DFT (r2SCAN) run on trigonal In₂Ga₄P₃As₃ [#156] finished: cell volume = 279.8 Å³, number of atoms in the cell = 12, volume per atom = 23.31 Å³
PET-OMat-S (machine-learned potential) run on orthorhombic AgTaWMo [#35] finished: unit cell volume = 134.8 Å³, number of atoms in the cell = 8
DFT (r2SCAN) run on trigonal LaAg(SeO₄)₂ [#164] finished: cell volume V = 200.5 Å³, number of formula units Z = 1
DFT (PBEsol) run on orthorhombic Ag₆Cl₅I [#65] finished: cell volume V = 513.7 Å³, number of formula units Z = 2, volume per atom = 21.40 Å³
DFT (r2SCAN) run on monoclinic Cu₂HfO₅ [#4] finished: volume of the conventional unit cell = 741.8 Å³, number of atoms in the cell = 64
SevenNet-l3i5 (machine-learned potential) run on PbVO2H [P4/mmm] (remark: not the ground state; doubtful: it relaxed to a cell whose proportions differ from the given one's by over 8%) finished: unit cell volume = 62.33 Å³, number of atoms in the cell = 5
WC run on Rb4I3BrF4 [Amm2] finished: volume of the conventional unit cell = 670.3 Å³, number of formula units Z = 2
DFT (LDA) run on trigonal PbSiC₂ [#156] finished: volume of the unit cell (8 atoms) = 106.8 Å³
DFT (r2SCAN) run on cubic SrCaAuSn [#216] finished: volume of the unit cell = 451.4 Å³, number of formula units Z = 4
HSE06+D3 run on rhombohedral Li₂HfI₆ [#148] finished: unit cell volume (hexagonal axes, 27 atoms) = 851.6 Å³
vdW-DF3-opt2 run on tetragonal CsIrP [#129] finished: cell volume V (6 atoms) = 183.7 Å³, volume per atom = 30.61 Å³
r2SCAN+U run on tetragonal Ba₂CuAmO₆ [#87] finished: volume of the unit cell (20 atoms) = 290.8 Å³
optB88-vdW run on cotunnite-type BaF₂ finished: unit cell volume (12 atoms) = 216.3 Å³
PET-OMat-S (machine-learned potential) run on L10 FePd finished: unit cell volume = 25.92 Å³, number of formula units Z = 1
vdW-DF-C09 run on Na2CdBr2Cl2 [Cmmm] finished: cell volume V (Z = 2) = 363.6 Å³, volume per atom = 25.97 Å³
DFT (PBEsol) run on InGaPSb [P4mm] finished: unit-cell volume = 95.02 Å³, number of atoms in the cell = 4
DFT (r2SCAN) run on tetragonal MnGeN₂ [#122] finished: cell volume = 188.3 Å³, number of atoms in the cell = 16, volume per atom = 11.77 Å³
r2SCAN+rVV10 run on tetragonal SiTe₄ [#81] finished: unit cell volume = 171.0 Å³, number of atoms in the cell = 5
LAK run on orthorhombic Zr₂ZnIn [#47] finished: volume of the conventional unit cell (4 atoms) = 85.42 Å³
DFT (r2SCAN) run on MgZn3O4 [P3m1] finished: volume of the conventional unit cell = 94.88 Å³, number of formula units Z = 1
r2SCAN+rVV10 run on La2O2Br [R-3m] finished: conventional cell volume (hexagonal axes) = 716.4 Å³, number of formula units Z = 6
DFT (r2SCAN) run on tetragonal ZrV₂C₃ [#139] finished: cell volume V = 125.2 Å³, number of atoms in the cell = 12, volume per atom = 10.43 Å³
DFT (PBEsol) run on tetragonal ordered SrZr₀.₅Ti₀.₅O₃ [#123] finished: cell volume V (10 atoms) = 130.0 Å³
PET-OMAD-S (machine-learned potential) run on SrPdAs [P63/mmc] finished: unit cell volume = 138.8 Å³, number of atoms in the cell = 6, volume per atom = 23.13 Å³